We ran r²SCAN on Ru2HfGa in Fm-3m and found that its partial DOS of Ru 4d states at EF per eV and Ru atom is 1.19, its partial DOS of Hf 5d states at EF per eV and Hf atom is 0.43, its partial DOS of Ga 4s states at EF per eV and Ga atom is 0.13 and its partial DOS of Ga 4p states at EF per eV and Ga atom is 0.39.
We ran r²SCAN on MnPd8Sn2 in Immm, No. 71 and found that its formation enthalpy is -0.44 eV per atom.
When V5WRh2 in Amm2 is calculated with r²SCAN, the electronic DOS at the Fermi energy is 0.93 per eV per atom.
When an O self-interstitial in strontium orthogermanate in P21/c, No. 14 is calculated with r2SCAN with HSE06 band edges, the (+1/+2) thermodynamic transition level above the valence band edge is 0.84 eV, the (+1/+2) thermodynamic transition level below the conduction band edge is 4.68 eV, the (0/+1) thermodynamic transition level above the valence band edge is 1.16 eV, the (0/+1) thermodynamic transition level below the conduction band edge is 4.36 eV, the (−1/0) thermodynamic transition level above the valence band edge is 2.58 eV and the (−1/0) thermodynamic transition level below the conduction band edge is 2.94 eV.
We ran r²SCAN on Ga2Mg4Pd in Cmmm, No. 65 and found that its free-carrier plasma energy without interband screening is 5.85 eV, its minimum unscreened plasma energy over polarizations is 4.88 eV, its energy of the lowest plasmon mode is 12.67 eV, its plasmonic figure of merit −ε′/ε″ at 633 nm is 0.72, its total solar absorptance of an opaque surface is 31 % and its daylight transmittance of a 10 nm film is 24 %.
We ran r2SCAN+rVV10 on KSe3 in C2, No. 5 and found that its Pugh's ductility index (B/G) is 2.51, its longitudinal wave velocity is 2.39 km s⁻¹, its transverse speed of sound is 1.22 km s⁻¹, its mean sound speed is 1.36 km s⁻¹, its Debye temperature is 130 K and its κph,min is 0.28 W m⁻¹ K⁻¹.
We ran r²SCAN on Gd3Ge13Ru4 in Pm-3n, No. 223 and found that its formation enthalpy is -0.41 eV per atom.
When C11H10Cl4N2Pd in P-1 is calculated with r2SCAN+rVV10, the splitting of the top two valence bands is 0.00 eV.
We ran r²SCAN on HfZr2NiRh2In3 in Amm2 and found that its incompressibility is 146 GPa.
When ScZrGa in I4mm is calculated with r²SCAN, the L* value is 79, the CIELAB a* is -2, the CIE 1976 b* coordinate is 5 and the C* (CIELAB color) is 6.
We ran r2SCAN with HSE06 band edges on N on the O site in Ca2O8Zr3 in C2/m, No. 12 (site 4i at 0.1 0 0.41) and found that its (−1/0) thermodynamic transition level above the valence band edge is 2.08 eV and its (−1/0) thermodynamic transition level below the conduction band edge is 3.32 eV.
When KFeS2 in C2/c is calculated with r²SCAN, the magnetic moment is 0.00 μB per atom.
When Al3GaIn3P7 in R3m, No. 160 (+1% biaxial strain in the (0001) plane) is calculated with HSE06, the strain along the (0001) plane normal is -0.521 %.
We ran r2SCAN+rVV10 on NdYb3S6 in P21/m (at 300 K) and found that its cubic anharmonicity of the forces at classical thermal amplitudes as a percentage of the harmonic term is 20, its 4ph percentage of the scattering rate of heat-carrying modes is 6 and its Wigner coherence term as a percentage of total κL is 4.
When Cl on the O site adjacent to Sn on the Zn site in zinc oxide is calculated with r²SCAN, the pairing energy ((Cl_O-Sn_Zn)••• formed from Cl_O• + Sn_Zn••, positive if bound) is -1.21 eV.
When C12H11Cl3CoN6 in P-1, No. 2 (at 1 GPa) is calculated with r2SCAN+D3(BJ), the largest atomic spin magnetic moment is 2.460 μ_B.
When Fe on the Ga site in niobium gallium carbide MAX phase (12.5% Fe) is calculated with HSE06 (remark: doubtful), the total spin moment per cell is 2.824 μ_B.
We ran TASK on Br2CaN2Sr3 in R-3m, No. 166 and found that its calculated minimum direct energy gap is 2.458 eV.
When amorphous TiO2-Nb2O5-HfO2 (molar ratio 76.2:10.5:13.3) is calculated with r2SCAN+rVV10 (remark: a learned potential made the glass), the average BEC of Hf is 5.63 e, the average BEC of Nb is 6.37 e, the average BEC of O is -2.63 e and the average BEC of Ti is 5.22 e.
When C12N2F10 in C2/c is calculated with r2SCAN+rVV10, the magnetic moment is 0.00 μB per atom.
When Rh4Si2Zn in P4/mmm, No. 123 is calculated with r²SCAN, the R(450 nm) is 47 %, the R(550 nm) is 49 %, the R(633 nm) is 52 % and the R(650 nm) is 53 %.
When EuO6Ra2W in Fm-3m, No. 225 is calculated with r²SCAN, the 2p orbital population per O atom (occupied states) is 4.9 and the occupied O 2p band centre relative to EF is -4.86 eV.
When Ca3Cd2Cu2As4 in P-3m1 (-2.25% biaxial strain in the (11-20) plane) is calculated with PET-MAD-S 1.6+D3(BJ) (machine-learned potential), the min. optical phonon freq. at Γ (imag. as negative) is 50.72 cm^-1.
When CuMgPdPt in Pmmm, No. 47 is calculated with r²SCAN, the L* value is 82, the CIELAB a* is -2, the CIE 1976 b* coordinate is 1 and the C* (CIELAB color) is 2.